First-principles data

Task: estimate the r²SCAN result for SnBeAg2S4 [I-42m, #121].
Answer: principal component of the electric field gradient at the silver site -7.57 ×10²¹ V/m², asymmetry parameter of the electric field gradient at Ag 0.00, principal component of the electric field gradient at the beryllium site 0.008 ×10²¹ V/m², asymmetry parameter of the electric field gradient at Be 0.00, Be NQCC (absolute value) 0.011 MHz and highest NQR transition frequency for Be 0.005 MHz

Task: estimate the HSE result for CdSnZn2Te4 [I-4].
Answer: me* 0.22 m0

Task: estimate the HSE06, on the structure from r2SCAN+U, of the electrons alone, at long wavelengths result for VCrMnO6 [P-42_1m, #113].
Answer: refractive index from the HSE06 hybrid functional 2.913 and birefringence Δn calculated with HSE06 0.176

Task: estimate the r2SCAN shifted to the HSE06 gap result for Pb2O3 [P21/c].
Answer: principal refractive index at 589 nm (30° from a) 2.69, index of refraction at 589 nm for light polarized 53° from the c-axis 2.74 and refractive index along the b axis at 589 nm 2.76

Task: estimate the r2SCAN+rVV10 result for RaAt2 [Fm-3m, #225].
Answer: me* 0.23 m0

Q: What does r²SCAN give for AlGaSe3 [R3c, #161]?
A: The directional harmonic mean hole mass ⟨1/mh*⟩⁻¹ is 0.488 m0, the VRH shear modulus G is 33.68 GPa, the Hill-averaged Young's modulus is 88.56 GPa, the C11 is 136.8 GPa and the C12 is 63.60 GPa.

Q: What does r²SCAN give for CoMn3Ti4 [P4/mmm, #123]?
A: The calculated band-gap energy is 0.00 eV.

Task: estimate the PET-OMAD-S (machine-learned potential) result for ZrWGeSi3 [P4mm].
Answer: C44 136.6 GPa, Poisson's ratio (Voigt–Reuss–Hill average) 0.224, polycrystalline longitudinal elastic wave velocity vl 6.134 km/s, isotropic aggregate VS 3.656 km/s and θD^el 487.6 K

Q: What does r2SCAN+rVV10 shifted to the HSE06 gap give for K3GeTe3 [C2/c, #15]?
A: The n(0) is 2.35, the high-frequency relative permittivity is 5.53, the n at 589 nm is 2.88, the double refraction at long wavelengths is 0.137, the birefringence at 589 nm is 0.433 and the direct-transition absorption onset at α = 1 × 10⁴ cm⁻¹ is 2.04 eV.

Task: estimate the HSEsol result for a (010) slab of double perovskite NiMnIn2O6 (slab thickness = 8.0 Å).
Answer: surface electron affinity χ 4.79 eV

Task: estimate the PET-OMat-S+D3(BJ) (machine-learned potential) result for Zn7Se5Te2 [R3m, #160].
Answer: wavenumber of the lowest-lying optical phonon at the Brillouin zone centre (negative if imaginary) 23.94 cm^-1, mean phonon thermal conductivity κph at a temperature of 300 K 8.986 W/m·K, lattice thermal conductivity κ⊥ (normal to c) at 300 K 9.507 W/m·K, c-axis phonon thermal conductivity κph at T = 300 K 7.943 W/m·K and mean κ_lat of the monoisotopic crystal at T = 300 K 9.361 W/m·K

Task: estimate the r²SCAN result for SrTi2Sb2O [P4/mmm].
Answer: number of 3d electrons per titanium atom in filled states 2.7, occupied Ti 3d band center relative to the Fermi level -2.43 eV, number of 5s electrons per antimony atom in filled states 1.7, occupied Sb 5s band center relative to the Fermi level -9.50 eV, number of 5p electrons per antimony atom in filled states 4.2 and occupied Sb 5p band center relative to the Fermi level -2.59 eV

Task: estimate the HSE06 with spin-orbit coupling where it matters, at 300 K result for BeZn2MgTe4 [I-42m, #121].
Answer: HSE06 hole DOS mass 0.72 m0

Task: estimate the r²SCAN result for CuBaPo2O7 [Ama2, #40].
Answer: electron effective mass along the a axis 0.88 m0, effective electron mass in the c direction 2.1 m0 and electron effective mass along b 11 m0

Q: What does r²SCAN give for Al3Ir2Sr [Cmcm, #63]?
A: The color coordinate L* is 74, the a* (CIELAB colour) is 4, the CIELAB b* (+ yellow, − blue) is 5 and the chroma (C*ab) is 7.

Task: estimate the r2SCAN+U result for TbYCr2O8 [F222].
Answer: electron effective mass along the a axis 2.3 m0, electron effective mass along b 7.0 m0 and effective electron mass in the c direction 7.2 m0